PtAgBi$_{2}$ intermetallic (P-3m1, trigonal) | PBEsol | volume of the unit cell (4 atoms): 95.48 Å³
La$_{3}$P$_{2}$Te (Immm, orthorhombic) | HSE06 | volume of the unit cell: 353.9 Å³ | number of formula units Z: 2
Mn2CoGa3 (P4/mmm) | PBEsol | volume of the unit cell: 74.12 Å³ | number of formula units Z: 1 | volume per atom: 12.35 Å³
V$_{11}$Mo intermetallic (Immm, orthorhombic) | HSE06 (remark: doubtful: it relaxed to a cell whose proportions differ from the given one's by over 8%) | volume of the unit cell (Z = 2): 318.3 Å³ | volume per atom: 13.26 Å³
Li$_{8}$ON$_{2}$ (R-3m, rhombohedral) | HSE06 | volume of the unit cell (hexagonal axes, Z = 3): 273.2 Å³
Mg$_{6}$SnP (magnesium tin phosphide) (Amm2, orthorhombic) | PBEsol | volume of the unit cell: 345.8 Å³ | number of formula units Z: 2 | volume per atom: 21.61 Å³
CuGaSe$_{2}$ (CGSe) (I4$_{1}$/amd, tetragonal) | LDA | volume of the unit cell: 276.9 Å³ | number of formula units Z: 4
In$_{2}$ICl (C2/m, monoclinic) | r2SCAN (remark: doubtful: it relaxed to a cell whose proportions differ from the given one's by over 8%) | volume of the unit cell: 635.3 Å³ | number of formula units Z: 4
Ta$_{5}$MoSi$_{4}$ (tantalum molybdenum silicide) (P4/m, tetragonal) | r2SCAN | volume of the unit cell (10 atoms): 154.4 Å³
ZrTa$_{2}$Mo intermetallic (P4/mmm, tetragonal) | r2SCAN | volume of the unit cell (4 atoms): 74.25 Å³ | volume per atom: 18.56 Å³
Zn3Ga4Al2 (P3m1) | r2SCAN | volume of the unit cell (9 atoms): 148.9 Å³ | volume per atom: 16.54 Å³
CoNiGe2 (Pmn21) | PBEsol | volume of the unit cell (8 atoms): 103.1 Å³
Zn$_{16}$MoSi$_{15}$N$_{32}$ (P1, triclinic) | r²SCANh | volume of the unit cell (Z = 1): 663.7 Å³
HfNiP (hafnium nickel phosphide) (P-6m2, hexagonal) | r2SCAN | volume of the unit cell: 42.99 Å³ | number of formula units Z: 1 | volume per atom: 14.33 Å³
K$_{4}$CdSb$_{2}$ (potassium cadmium antimonide) (R-3m, rhombohedral) | r2SCAN | volume of the unit cell (hexagonal axes): 945.1 Å³ | number of formula units Z: 3 | volume per atom: 45.00 Å³
SrMg3SiN4 (Cm) | r2SCAN | volume of the unit cell (18 atoms): 225.8 Å³